Formula  System  Theory  Remark  Result
Si(111)/WSi2(110) heterointerface with B atoms occupying Si sites  at a coverage of 1.95 × 10¹⁴ atoms cm⁻²  r²SCAN  the contact is strongly strained; a lone dopant may differ; an idealized interface; this method failed its lab check  energy relative to the main interface site (in place of Si, in the interior of Si) 1.39 eV; energy relative to the main interface site (in place of Si, in the sixth atomic layer of Si) 1.24 eV; energy relative to the main interface site (in place of Si, in the third atomic layer of Si) 0.93 eV; energy relative to the main interface site (in place of Si, in the second atomic layer of Si) 0.54 eV; energy relative to the main interface site (in place of Si, in the first atomic layer of WSi2) 0.00 eV; energy relative to the main interface site (in place of Si, in the interface) 0.24 eV
C_Si at the rough SiO2/Si(001) interface  at a coverage of 1.69 × 10¹⁴ atoms cm⁻²  r²SCAN  energies inside the oxide are probably several eV too high; a lone dopant may differ; an idealized interface; this method failed its lab check  energy relative to the main interface site (in place of Si, in the interior of SiO2) 6.41 eV; energy relative to the main interface site (in place of O, in the interior of SiO2) 2.67 eV
interstitial O at the Ge/Si(111) interface  at a coverage of 1.95 × 10¹⁴ atoms cm⁻²  HSE  -  energy relative to the main interface site (as an interstitial, in the interior of Si) 0.01 eV; energy relative to the main interface site (as an interstitial, in the interface) 0.00 eV; energy relative to the main interface site (as an interstitial, in the interior of Ge) 1.38 eV
antimony occupying Ge or Si lattice sites at the interface of germanium on (110)-oriented silicon  at a coverage of 1.59 × 10¹⁴ atoms cm⁻²  r²SCAN  -  energy relative to the main interface site (in place of Ge, in the second atomic layer of Ge) 0.00 eV; energy relative to the main interface site (in place of Ge, in the interior of Ge) -0.01 eV
Sc in place of Al, Ga or In at the interface of In0.5Al0.5P on In0.5Ga0.5P(001)  1.55×10¹⁴ per cm²  r²SCAN  -  energy relative to the main interface site (in place of Ga, in the interior of In0.5Ga0.5P) 0.01 eV; energy relative to the main interface site (in place of Ga, in the eighth atomic layer of In0.5Ga0.5P) 0.02 eV; energy relative to the main interface site (in place of Ga, in the fourth atomic layer of In0.5Ga0.5P) 0.02 eV; energy relative to the main interface site (in place of Ga, in the second atomic layer of In0.5Ga0.5P) 0.00 eV; energy relative to the main interface site (in place of In, in the first atomic layer of In0.5Al0.5P) 0.14 eV; energy relative to the main interface site (in place of Al, in the first atomic layer of In0.5Al0.5P) 0.04 eV